the Ag-Au-Al compound AgAu2Al (No. 194) was studied in HISS+SOC, where its cell volume equals 141.8 Å³ and its number of formula units Z equals 2. the indium gallium telluride InGaTe (No. 156) was studied in r²SCAN+rVV10, where its cell volume (3 atoms) equals 80.67 Å³. the silver strontium antimonide Ag4SrSb2 (No. 166) was studied in r2SCAN meta-GGA, where its unit cell volume (hexagonal axes, 21 atoms) equals 495.0 Å³. the rubidium copper sulfide Rb2Cu9S6 (No. 25) was studied in r2SCAN meta-GGA, where its volume of the unit cell equals 316.5 Å³, its number of formula units Z equals 1 and its volume per atom equals 18.62 Å³. the cesium manganese chromium chloride Cs2MnCrCl6 (No. 139) was studied in r²SCAN+U+rVV10, where its unit cell volume (20 atoms) equals 528.2 Å³. K3H2F (No. 164) was studied in HISS, where its volume of the conventional unit cell (Z = 1) equals 126.5 Å³. Within r²SCAN+rVV10, the W-Mo-Cr compound W2Mo8Cr (No. 12) is found to have a cell volume of 335.2 Å³ and a number of formula units Z of 2. Within r2SCAN meta-GGA, the In-Cu-Sn compound InCu2Sn4 (No. 166) is found to have a volume of the unit cell (hexagonal axes) of 482.0 Å³, a number of formula units Z of 3 and a volume per atom of 22.95 Å³. Within rVV10, Xe (Im-3m) is found to have a volume of the conventional unit cell (2 atoms) of 111.3 Å³ and a volume per atom of 55.66 Å³. Within r2SCAN meta-GGA, Co3Ge3Si4 (No. 229) is found to have a unit-cell volume (Z = 4) of 526.0 Å³. BaSr2RuSb2O6 (P3m1) was studied in PET-MAD-S 1.6 (machine-learned potential), where its unit cell volume (12 atoms) equals 192.8 Å³ and its volume per atom equals 16.06 Å³. the chromium nitride CrN (No. 187) was studied in rev-vdW-DF2, where its cell volume V equals 16.00 Å³ and its number of atoms in the cell equals 2. Within MACE-MPA-0 (machine-learned potential), the iron gallium arsenide Fe2GaAs (No. 4) is found to have a conventional cell volume (8 atoms) of 103.0 Å³ and a volume per atom of 12.87 Å³. Within DFT (PBEsol), the Na-Ga compound NaGa4 (No. 139) is found to have a cell volume V of 198.5 Å³ and a number of formula units Z of 2. Within LAK, Cs2ZnGe3Te8 (No. 19) is found to have a cell volume of 2252 Å³ and a number of formula units Z of 4. the Ta-Fe-Co compound Ta2FeCo9 (No. 123) was studied in r2SCAN meta-GGA, where its cell volume (Z = 1) equals 139.9 Å³. the copper oxide Cu2O (No. 96) was studied in DFT (PBEsol), where its unit-cell volume (Z = 4) equals 149.2 Å³. the lanthanum aluminum germanide LaAlGe (No. 109) was studied in SevenNet-l3i5 (machine-learned potential), where its unit cell volume equals 284.0 Å³ and its number of formula units Z equals 4. Within r²SCAN+rVV10, the lithium strontium manganese hydride LiSr2MnH6 (No. 164) is found to have a volume of the unit cell (10 atoms) of 109.0 Å³ and a volume per atom of 10.90 Å³. Within r2SCAN meta-GGA, MnCN2 (No. 166) is found to have a unit cell volume (hexagonal axes, Z = 3) of 136.7 Å³. the strontium copper platinum germanide SrCuPtGe2 (No. 119) was studied in HSE06 hybrid DFT, where its volume of the unit cell equals 193.9 Å³ and its number of atoms in the cell equals 10. the indium silicide In6Si5 (No. 167) was studied in PET-MAD-S 1.6 (machine-learned potential), where its unit cell volume (hexagonal axes, Z = 6) equals 1586 Å³. Within PBE+D3(BJ), Al2S3 (P-3m1) is found to have a volume of the conventional unit cell (Z = 1) of 90.68 Å³. Within rev-vdW-DF2, K3SbS4 (Cmc21) is found to have a cell volume V of 914.2 Å³ and a number of atoms in the cell of 32. Within rev-vdW-DF2, SnGeSb2S5 (No. 160) is found to have a cell volume V (hexagonal axes) of 648.1 Å³ and a number of formula units Z of 3. the copper nickel oxide CuNi3O4 (No. 139) was studied in HSE06 hybrid DFT, where its cell volume (16 atoms) equals 147.2 Å³. Within r2SCAN meta-GGA, Fe6Ni3Si2Ge (No. 44) is found to have a cell volume of 272.0 Å³ and a number of atoms in the cell of 24. Within r2SCAN meta-GGA, the lithium lead oxide Li2PbO3 (No. 12) is found to have a cell volume V (24 atoms) of 260.4 Å³. the lanthanum zinc vanadium oxide La2ZnVO6 (No. 148) was studied in PBE+U, where its cell volume (hexagonal axes) equals 373.8 Å³ and its number of atoms in the cell equals 30. the nickel niobium silicide Ni2NbSi (No. 139) was studied in r2SCAN meta-GGA, where its unit-cell volume equals 208.8 Å³ and its number of atoms in the cell equals 16. Within r2SCAN meta-GGA, the potassium technetium silver hydride KTcAgH9 (No. 38) is found to have a cell volume of 245.3 Å³ and a number of atoms in the cell of 24. Within r2SCAN meta-GGA, LaAg2Zn3 (P6/mmm) is found to have a volume of the conventional unit cell (Z = 1) of 115.1 Å³ and a volume per atom of 19.18 Å³.